Computed values

According to r2SCAN+rVV10, AgMg(110) deposited on diamond-type C(001) has an interfacial spacing d of 1.77 Å.
According to r2SCAN+rVV10, Re(0001) deposited on Sc2O3(110) has an interfacial spacing d of 1.89 Å.
According to r2SCAN+rVV10, CuAu(101) deposited on ZrSiO4(101) has an interfacial spacing d of 2.28 Å.